First-principles data

With r2SCAN+rVV10, we obtain for chalcopyrite AgInSe2 an electrons per atom (filled shells, Ag 4d) of 9.8, a band centre from the valence band top (filled shells, Ag 4d) of -3.25 eV, an electrons per atom (filled shells, In 5s) of 1.0, a band centre from the valence band top (filled shells, In 5s) of -6.37 eV, an electrons per atom (filled shells, In 5p) of 1.6 and an electrons per atom (filled shells, Se 4p) of 4.7.

Calculations on Ti2RhGa (space group #216) with r2SCAN meta-GGA yield an electrons per atom (filled shells, Ti 3d) of 2.9, a band centre from the Fermi level (filled shells, Ti 3d) of -1.67 eV, an electrons per atom (filled shells, Rh 4d) of 8.3, a band centre from the Fermi level (filled shells, Rh 4d) of -2.99 eV, an electrons per atom (filled shells, Ga 4s) of 1.2 and a band centre from the Fermi level (filled shells, Ga 4s) of -7.20 eV.

With r2SCAN meta-GGA, we obtain for SrCaZnSi3 (space group #69) an electrons per atom (filled shells, Zn 3d) of 9.9, a band centre from the Fermi level (filled shells, Zn 3d) of -8.22 eV, an electrons per atom (filled shells, Si 3p) of 3.6 and a band centre from the Fermi level (filled shells, Si 3p) of -3.45 eV.

Calculations on La11Ag9Au4 (space group #65) with r2SCAN meta-GGA yield an electrons per atom (filled shells, Au 5d) of 9.5 and a band centre from the Fermi level (filled shells, Au 5d) of -5.28 eV.